SCAN gives hcp Ag (P6₃/mmc, No. 194) a volume of the unit cell (2 atoms) of 34.36 Å³.
PBEsol gives Hg2ZnS3 (Cmc21) a volume of the unit cell (Z = 4) of 553.3 Å³.